Computed values

According to r²SCAN+rVV10, monoclinic Ba$_2$BiNbO$_6$ (space group C2/m) has a total spin moment of 0.00 μB per formula unit. At the HSE06 hybrid DFT level, orthorhombic Na$_2$MgGeO$_4$ (space group C222$_1$) shows a total spin moment of 0.00 μB per formula unit. According to r2SCAN meta-GGA, tetragonal Fe$_2$Pt$_5$Ni$_3$ (space group P4/mmm) (remark: another spin order may be lower) has a total spin moment of 11.12 μB per formula unit. At the r²SCAN+rVV10 level, orthorhombic LiAlTe$_2$ (space group Ibam) shows a total spin moment of 0.00 μB per formula unit. According to r2SCAN meta-GGA, La2MnC4 (space group #72) has a total spin moment of 0.00 μB per formula unit. At the r2SCAN meta-GGA level, tetragonal NbIn (space group P4/nmm) shows a total spin moment of 0.00 μB per formula unit. According to DFT (PBEsol), monoclinic MnCoBiSb$_3$ (space group Pm) (remark: another spin order may be lower) has a total spin moment of 2.20 μB per formula unit. According to r²SCAN+U, CsFeF4 (space group I-42m) (remark: the magnetic order is undecided) has a total spin moment of 5.00 μB per formula unit. According to r2SCAN meta-GGA, Sc2SnO (space group Pnma) has a total spin moment of 0.4 μB per formula unit. According to r²SCAN+rVV10, tetragonal RbPdPS$_4$ (space group I4/mcm) has a total spin moment of 0.00 μB per formula unit. According to r2SCAN meta-GGA, monoclinic La$_2$WMoN$_6$ (space group Pc) has a total spin moment of 0.00 μB per formula unit. According to r2SCAN meta-GGA, orthorhombic Mn$_2$FeRh$_4$Sb (space group Pmmn) has a total spin moment of 15.0 μB per formula unit. At the r2SCAN meta-GGA level, cubic Ba$_2$VSbO$_6$ (space group Fm$\bar{3}$m) (remark: another spin order may be lower) shows a total spin moment of 2.0 μB per formula unit. According to r²SCAN+U, Ra2MnTiO5 (space group Ima2) has a total spin moment of 0.00 μB per formula unit. According to r²SCAN+rVV10, orthorhombic SrGdCuTe$_2$Se (space group Cmcm) has a total spin moment of 0.00 μB per formula unit. At the r2SCAN meta-GGA level, tetragonal FeNi$_5$Al (space group P4/mmm) (remark: not the ground state) shows a total spin moment of 0.80 μB per formula unit. According to DFT (PBE), Os9Cu (space group P-3m1) has a total spin moment of 0.00 μB per formula unit. According to DFT (PBEsol), hexagonal LaMgPd (space group P$\bar{6}$2m) has a total spin moment of 0.00 μB per formula unit. According to r2SCAN meta-GGA, orthorhombic Lu$_2$Rh$_3$Al$_9$ (space group Cmcm) has a total spin moment of 0.00 μB per formula unit. According to r2SCAN meta-GGA, orthorhombic MgSi$_2$O$_5$ (space group Cmme) has a total spin moment of 0.00 μB per formula unit. According to r2SCAN meta-GGA, trigonal Ta$_6$Nb$_2$Hg$_3$C$_4$ (space group P$\bar{3}$m1) has a total spin moment of 0.00 μB per formula unit. At the r2SCAN meta-GGA level, orthorhombic Co$_2$Ni$_5$Pd (space group Immm) shows a total spin moment of 7.72 μB per formula unit. At the r2SCAN meta-GGA level, tetragonal Mn$_2$AuIn (space group P4/mmm) shows a total spin moment of 0.00 μB per formula unit. According to rVV10, triclinic C$_{10}$H$_{22}$MnN$_4$O$_{16}$P$_4$ (space group P$\bar{1}$) has a total spin moment of 5.00 μB per formula unit. According to DFT (PBEsol), hexagonal CsBC$_7$ (space group P6$_3$/mmc) has a total spin moment of 0.00 μB per formula unit. At the r²SCAN+rVV10 level, tetragonal KNaSr$_2$Ir$_6$Si$_6$ (space group P4mm) shows a total spin moment of 0.00 μB per formula unit. According to r2SCAN meta-GGA, trigonal Hf$_2$Sb$_2$N (space group P$\bar{3}$m1) has a total spin moment of 0.00 μB per formula unit. According to rVV10, trigonal FeBr$_2$ (space group P$\bar{3}$m1) (remark: in its own antiferromagnetic order) has a total spin moment of 0.00 μB per formula unit. At the r2SCAN meta-GGA level, cubic Sr$_2$NiO$_4$ (space group Fd$\bar{3}$m) shows a total spin moment of 4.00 μB per formula unit. At the HSE06 hybrid DFT level, Sc6MnZnN2 (space group R32) (remark: another spin order may be lower) shows a total spin moment of 4.73 μB per formula unit. At the r²SCAN+U level, TiWO4 (space group P2/m) shows a total spin moment of 0.00 μB per formula unit. At the r2SCAN meta-GGA level, UAl2Si2 (space group Cmmm) shows a total spin moment of 0.00 μB per formula unit.